Computed values

Crystal	Symmetry	System	Theory	Binding energy relative to the Fermi level [eV]
ScMgPdGa	F-43m, No. 216	Ga 2p3/2 photoelectron line	HSE	1113.15